CaAg<sub>2</sub>SiSe<sub>4</sub> (space group I222) / SevenNet-0 (machine-learned potential) / cell volume V: 399.1 Å³ / number of formula units Z: 2 / volume per atom: 24.94 Å³